First-principles data

Task: estimate the r2SCAN result for LiNdCo26Ni14InAl3B12 in R3m.
Answer: unit cell volume (hexagonal axes, 174 atoms) 1747 Å³ and volume per atom 10.04 Å³

Q: What does r2SCAN give for WCoCuAl in P4mm?
A: The unit cell volume is 50.56 Å³ and the number of atoms in the cell is 4.

Task: estimate the r2SCAN+rVV10 result for Sr2ZrNbO6 in P4/mmm.
Answer: volume of the conventional unit cell (Z = 1) 136.2 Å³ and volume per atom 13.62 Å³

Task: estimate the r2SCAN+rVV10 result for orthorhombic BiPdO₃ in No. 63.
Answer: conventional cell volume (Z = 4) 250.2 Å³ and volume per atom 12.51 Å³

Task: estimate the PET-MAD-S 1.6 (machine-learned potential) result for HfAl2F8 in C2/m.
Answer: cell volume 287.8 Å³ and number of atoms in the cell 22

Q: What does r2SCAN give for tetragonal CdIn₂SnAs₄ in No. 121?
A: The volume of the conventional unit cell (Z = 2) is 454.9 Å³.

Q: What does HSE12s give for cubic CaZn₂ in No. 227?
A: The unit cell volume (24 atoms) is 506.9 Å³.

Q: What does MACE-MPA-0 (machine-learned potential) give for rhombohedral HfZr₄Se₁₀ in No. 166?
A: The unit cell volume (hexagonal axes) is 994.7 Å³, the number of formula units Z is 3 and the volume per atom is 22.10 Å³.

Q: What does r2SCAN+rVV10 give for monoclinic NaNO in No. 14?
A: The cell volume V (Z = 8) is 271.4 Å³.

Task: estimate the PBE result for tetragonal HfW₈Ga in No. 99.
Answer: volume of the unit cell 165.1 Å³, number of formula units Z 1 and volume per atom 16.51 Å³

Q: What does r2SCAN give for tetragonal Ag₉ZnIn₂ in No. 123?
A: The unit-cell volume is 212.9 Å³ and the number of atoms in the cell is 12.

Task: estimate the r2SCAN+rVV10 result for tetragonal Ta₂O₃ in No. 83.
Answer: volume of the conventional unit cell (15 atoms) 179.4 Å³